First-principles data

Within r²SCAN, monoclinic Li4CrN3 [C2/m] is found to have a unit-cell volume of 315.5 Å³ and a number of formula units Z of 4.

Within r²SCAN, hexagonal Mg3B2 [P63/mmc] is found to have a unit cell volume of 145.0 Å³ and a number of formula units Z of 2.